Computed values

α-AgGaO<sub>2</sub> (R-3m, no. 166) was studied in r²SCAN, where its constant-volume heat capacity at 50 K equals 16.0 J/(mol K), its constant-volume heat capacity at 100 K equals 35.6 J/(mol K), its constant-volume heat capacity at 200 K equals 64.0 J/(mol K), its constant-volume heat capacity at 298 K equals 79.2 J/(mol K), its constant-volume heat capacity at 600 K equals 93.6 J/(mol K) and its constant-volume heat capacity at 1000 K equals 97.6 J/(mol K).

Within r²SCAN, SrCa<sub>3</sub>O<sub>4</sub> (Pm-3m, no. 221) is found to have a constant-volume heat capacity at 50 K of 19.2 J/(mol K), a constant-volume heat capacity at 100 K of 77.6 J/(mol K), a constant-volume heat capacity at 200 K of 146.4 J/(mol K), a constant-volume heat capacity at 298 K of 172.0 J/(mol K), a constant-volume heat capacity at 600 K of 192.0 J/(mol K) and a constant-volume heat capacity at 1000 K of 196.8 J/(mol K).